Simulation summary

According to r2SCAN, TaVMn2Sb2 (tantalum vanadium manganese antimonide) (P-4m2) has a formation energy of -0.10 eV per atom.
According to r2SCAN, CaNiSi3 (calcium nickel silicide) (Cmmm) has a formation energy of -0.49 eV per atom.
At the r²SCAN+rVV10 level, C12H10Cl2N4Zn (C2/c) shows a formation energy of -0.15 eV per atom.
According to r2SCAN, Y2Al2Sn (P4/mbm) has a formation energy of -0.58 eV per atom.